| formula | symmetry | method | cell volume per atom [Å³/atom] |
|---|---|---|---|
| GaAl3O6 | Pna21 | HSE06 | 9.2 |
| CaNiIn₂O₅ | Cmcm, No. 63 | r2SCAN+U | 11.9 |